Computed values

r2SCAN meta-GGA predicts that K$_2$PdF$_4$ (potassium tetrafluoropalladate(II)) in C2/m, no. 12 has a highest polar longitudinal frequency of 565 cm-1. PBEsol+U gives Na$_2$Cu$_5$Si$_4$O$_{14}$ in P-1, no. 2 a highest polar longitudinal frequency of 1048 cm-1. r²SCAN and HSE06 gives Ba2ZnRhO6 in Fm-3m a highest polar longitudinal frequency of 661 cm-1. r²SCAN+U and HSE06 predicts that Mn$_4$OF$_6$ in P4$_2$/nmc, no. 137 has a highest polar longitudinal frequency of 556 cm-1.